[DFT-r2SCAN] HgScAlSiO6 (space group C2): conventional cell volume (40 atoms) = 483.6 Å³, volume per atom = 12.09 Å³
[DFT-PBE] hafnium titanium oxide HfTi₃O₈ (space group Immm): conventional cell volume = 268.4 Å³, number of formula units Z = 2
[vdW-DF-cx] delta-TaN (space group Fm-3m): conventional cell volume (Z = 4) = 84.77 Å³
[DFT-r2SCAN] B₂O₃ (space group Pc): conventional cell volume (Z = 4) = 240.8 Å³
[PET-OMat-S (machine-learned potential)] WTiSi2 (space group Pmc21): conventional cell volume = 115.9 Å³, number of atoms in the cell = 8
[DFT-r2SCAN] Li2Si4O9 (space group P21/c): conventional cell volume (30 atoms) = 365.4 Å³, volume per atom = 12.18 Å³
[DFT-PBEsol] Co₄Al₃Ni intermetallic (space group Immm): conventional cell volume (16 atoms) = 180.3 Å³
[HISS] Al₃BPAsSb₂ (space group Amm2): conventional cell volume (16 atoms) = 359.3 Å³
[MACE-MPA-0 (machine-learned potential)] barium niobium tin oxide Ba₂NbSnO₆ (space group P4/mmm): conventional cell volume (10 atoms) = 147.7 Å³
[r2SCAN+rVV10] lithium lead bismuth oxide LiPb₂BiO₄ (space group Pmmn): conventional cell volume = 301.4 Å³, number of atoms in the cell = 16, volume per atom = 18.84 Å³
[DFT-r2SCAN] titanium vanadium germanide Ti₄VGe₃ (space group I4/mcm): conventional cell volume = 493.1 Å³, number of formula units Z = 4
[DFT-PBEsol] Pt₂Co₃Rh intermetallic (space group Pmm2): conventional cell volume = 76.32 Å³, number of formula units Z = 1
[DFT-r2SCAN] barium arsenide Ba₇As₃ (space group P6₃mc): conventional cell volume (Z = 2) = 869.0 Å³
[DFT-r2SCAN] ScRu₂Ga intermetallic (space group Fm3̄m): conventional cell volume = 236.6 Å³, number of formula units Z = 4, volume per atom = 14.79 Å³
[PET-MAD-S 1.6 (machine-learned potential)] NaLa₂TlSe₃S (space group P1): conventional cell volume = 479.5 Å³, number of atoms in the cell = 16, volume per atom = 29.97 Å³
[DFT-r2SCAN] V₆RuGa intermetallic (space group Pm3̄): conventional cell volume (8 atoms) = 106.6 Å³
[DFT-PBEsol] CrFe₅Al₄ intermetallic (space group P4/mmm): conventional cell volume (10 atoms) = 112.7 Å³, volume per atom = 11.27 Å³
[DFT-r2SCAN] WC-type MoN: conventional cell volume = 20.14 Å³, number of formula units Z = 1
[PBE+D3(BJ)] In₈Te₃Se₃S₂ (space group P3m1): conventional cell volume = 487.6 Å³, number of atoms in the cell = 16
[DFT (LDA)] GeSi₃C₃Sn (space group R3m): conventional cell volume (hexagonal axes) = 330.1 Å³, number of atoms in the cell = 24
[MACE-MPA-0 (machine-learned potential)] Ni2AuCu (space group I-4m2): conventional cell volume (8 atoms) = 103.3 Å³
[DFT-r2SCAN] cubic CsGeBr₃: conventional cell volume = 170.3 Å³, number of atoms in the cell = 5
[DFT-r2SCAN] strontium platinum tin silicide SrPtSnSi₂ (space group I4mm): conventional cell volume (Z = 2) = 211.9 Å³
[DFT-r2SCAN] B₂AsP (space group I4̄2d): conventional cell volume (16 atoms) = 202.1 Å³, volume per atom = 12.63 Å³